Computed values

Calculations on KCoTe2 in R3m with LDA yield a single-crystal elastic constant C44 of 22.86 GPa, a Poisson's ratio (Voigt–Reuss–Hill average) of 0.256, a polycrystalline P-wave velocity of 3.876 km/s, a transverse elastic wave velocity in the polycrystal of 2.219 km/s and a Debye temperature from elastic constants of 251.0 K.